In4AlAs2Sb3 (R3m, No. 160) by r2SCAN meta-GGA => unit cell volume (hexagonal axes, 30 atoms) 939.9 Å³
In2W6N9 (P-62m) by r2SCAN meta-GGA => unit cell volume 237.5 Å³, number of formula units Z 1
LaPb2 (P6/mmm) by PW91 => unit cell volume (Z = 1) 96.66 Å³, volume per atom 32.22 Å³
Cu2CdGeSeS3 (Cm, No. 8) by r2SCAN meta-GGA => unit cell volume (Z = 2) 328.8 Å³
Sn2SiGeO8 (Pm, No. 6) by DFT (PBE) => unit cell volume (12 atoms) 131.6 Å³
delafossite AgInO2 (R-3m, No. 166) by SCAN => unit cell volume (hexagonal axes) 176.4 Å³, number of formula units Z 3
Cr6CoRh (P-4m2, No. 115) by MACE-MPA-0 (machine-learned potential) => unit cell volume (16 atoms) 192.6 Å³
Cs2RbKI4 (P4/mmm) by r²SCAN+rVV10 => unit cell volume 346.2 Å³, number of formula units Z 1
3R-NbSe2 (R3m, No. 160) by r²SCAN+D3(BJ) => unit cell volume (hexagonal axes) 198.4 Å³, number of atoms in the cell 9
HfZrTa2Si2 (I4mm, No. 107) by TM => unit cell volume 212.3 Å³, number of formula units Z 2, volume per atom 17.69 Å³
Ti6Cu4InPb5 (Amm2, No. 38) by HSE06 hybrid DFT => unit cell volume 591.5 Å³, number of atoms in the cell 32, volume per atom 18.49 Å³
CaV2O6 (P-31m, No. 162) by r2SCAN meta-GGA => unit cell volume 105.5 Å³, number of formula units Z 1
LiSnN (R-3m) by r²SCAN+rVV10 => unit cell volume (hexagonal axes) 268.7 Å³, number of formula units Z 6
Ra3Ti2SnO9 (P-3m1, No. 164) by HSE06 hybrid DFT => unit cell volume 202.9 Å³, number of atoms in the cell 15, volume per atom 13.53 Å³
Mg(ClO4)2 (P21/c, No. 14) by r²SCAN+rVV10 => unit cell volume 274.1 Å³, number of formula units Z 2
Cd5S3Se2 (R3m, No. 160) by DFT-LDA => unit cell volume (hexagonal axes) 761.7 Å³, number of formula units Z 3
B1 NaH by MACE-MPA-0 (a learned potential that was trained on PBE), at its own relaxed structure and not DFT's => unit cell volume (8 atoms) 115.0 Å³
C7H3F2P (P21/m) by HSE06+D3(BJ) (remark: doubtful: the cell isn't fully relaxed) => unit cell volume (26 atoms) 342.4 Å³
MgB12C2 (Imma, No. 74) by r2SCAN meta-GGA => unit cell volume 435.0 Å³, number of formula units Z 4
BeZn4Se3Te2 (Imm2, No. 44) by PET-OMat-S (machine-learned potential) => unit cell volume (Z = 2) 491.3 Å³
RbCa4P2As (P4/mmm, No. 123) by PET-OMat-S (machine-learned potential) => unit cell volume 274.0 Å³, number of formula units Z 1
MgIn2Se4 (P-42m, No. 111) by DFT (PBEsol) => unit cell volume (Z = 1) 194.8 Å³
Al2Te4O11 (P21/c, No. 14) by r²SCAN+D4 => unit cell volume 481.1 Å³, number of atoms in the cell 34
U2Pt2Sn (P4/mbm, No. 127) by CHGNet 0.3.0 (machine-learned potential) => unit cell volume 221.4 Å³, number of atoms in the cell 10